DFT results

LaYO2F2 (R3m) by an estimate of Ce³⁺'s light (r2SCAN+U ΔSCF and a learned potential's force constants) → estimated Stokes shift of the Ce³⁺ emission 0.28 eV, estimated FWHM of each of the two Ce³⁺ emission bands at room temperature 225 meV